Simulation summary

r²SCAN gives Ca4Rh3H12 (Im-3m) a reflectance (450 nm) of 3 %, a reflectance (550 nm) of 47 %, a reflectance (633 nm) of 76 % and a reflectance (650 nm) of 78 %. r2SCAN+rVV10 predicts that AgBiSbS4 (Imma) has a reflectance (450 nm) of 39 %, a reflectance (550 nm) of 33 %, a reflectance (633 nm) of 31 % and a reflectance (650 nm) of 31 %. r²SCAN gives Ag4Au2Sn (C2/m) a reflectance (450 nm) of 64 %, a reflectance (550 nm) of 71 %, a reflectance (633 nm) of 72 % and a reflectance (650 nm) of 72 %. r²SCAN gives Hf2ZrIr2CuAl3 (Amm2) a reflectance (450 nm) of 53 %, a reflectance (550 nm) of 54 %, a reflectance (633 nm) of 57 % and a reflectance (650 nm) of 59 %. r²SCAN gives HfTiCoCu (F-43m) a reflectance (450 nm) of 35 %, a reflectance (550 nm) of 43 %, a reflectance (633 nm) of 47 % and a reflectance (650 nm) of 47 %. r²SCAN gives ScRhCu4 (F-43m) a reflectance (450 nm) of 59 %, a reflectance (550 nm) of 61 %, a reflectance (633 nm) of 49 % and a reflectance (650 nm) of 49 %. r²SCAN predicts that Y2ScAl2 (P4/mbm) has a reflectance (450 nm) of 47 %, a reflectance (550 nm) of 44 %, a reflectance (633 nm) of 52 % and a reflectance (650 nm) of 55 %. r²SCAN predicts that Ni7Sb3 (C2/m) has a reflectance (450 nm) of 45 %, a reflectance (550 nm) of 54 %, a reflectance (633 nm) of 59 % and a reflectance (650 nm) of 60 %.